## Cu20GeO12(AsO4)7 (P1)
r2SCAN+U results
bulk elastic modulus: 94 GPa

## Nd2Zn5Pb (Cmcm)
r2SCAN meta-GGA results
absorptive part ε_2 of the interband dielectric function averaged from 800 to 2500 nm: 38